We ran r²SCAN+rVV10 on triclinic AgAu2F12 (#2) and found that its vibrational free energy (50 K) is 54 meV/atom, its vibrational free energy (100 K) is 50 meV/atom, its vibrational free energy (200 K) is 35 meV/atom, its vibrational free energy (298 K) is 11 meV/atom, its vibrational free energy (600 K) is -99 meV/atom and its vibrational free energy (1000 K) is -302 meV/atom.
We ran r²SCAN on rhombohedral Sc4Ni2RhGa (#166) and found that its elastic constant (C11) is 184 GPa, its elastic constant (C12) is 82.6 GPa, its elastic constant (C13) is 72.2 GPa, its elastic constant (C33) is 192 GPa, its elastic constant (C44) is 49.0 GPa and its elastic constant (C14) is -8.1 GPa.
When Ca2RhHfO6 (P21/c) is calculated with r²SCAN, the formation energy is -2.7 eV per atom.
When orthorhombic C7H9Br4NTi (#41) is calculated with r²SCAN+rVV10, the hole mass (along b) is 6.5 m_e and the hole mass (along c) is 15 m_e.